DFT results

PET-OMat-S (machine-learned potential) run on Ta5CrC3N3 (Imm2) finished: conventional cell volume (24 atoms) = 275.7 Å³
vdW-DF3-opt2 run on Y4Te2Se3 (P-3m1) finished: volume of the unit cell = 247.0 Å³, number of formula units Z = 1